DFT results

crystal, symmetry, theory, result
trigonal CsTeTl, No. 156, GGA-PBEsol, unit cell volume 131.2 Å³; number of formula units Z 1
trigonal PbSb4Te7, No. 164, rev-vdW-DF2, unit-cell volume (Z = 1) 396.0 Å³
monoclinic Sb2Se2Te, No. 12, r²SCAN+D3(BJ), unit cell volume (Z = 2) 287.8 Å³
tetragonal BiNaSe2, No. 141, DFT-LDA, cell volume (Z = 4) 401.0 Å³; volume per atom 25.06 Å³
ZrPtSSe3, Cm, rVV10, unit cell volume (Z = 2) 284.1 Å³; volume per atom 23.67 Å³
hexagonal Ca2CuP2Pd, No. 187, PET-OMAD-S (machine-learned potential), volume of the conventional unit cell (6 atoms) 112.4 Å³
tetragonal niobium phosphide, No. 109, DFT-LDA, cell volume 124.1 Å³; number of atoms in the cell 8
rhombohedral C2TiW, No. 166, WC, unit cell volume (hexagonal axes) 244.2 Å³; number of formula units Z 6
trigonal AgCrF6Pt, No. 159, PBE+U, conventional cell volume (Z = 2) 252.2 Å³
tetragonal C2TiV, No. 123, PET-MAD-S 1.6 (machine-learned potential), cell volume V 38.37 Å³; number of atoms in the cell 4; volume per atom 9.592 Å³
GaAlN2, Pmm2, r²SCAN, unit cell volume 130.9 Å³; number of formula units Z 3
tetragonal Ba2HgIrN, No. 123, r²SCAN, volume of the unit cell 129.9 Å³; number of formula units Z 1